{"compound": "UCr6P4", "space_group": "Pmmn", "method": "DFT (r2SCAN)", "largest spin moment within a sphere [μB]": 2.93}
{"compound": "Sc6CrTe2", "space_group": "P-62m, hexagonal", "method": "DFT (r2SCAN)", "largest spin moment within a sphere [μB]": 2.99}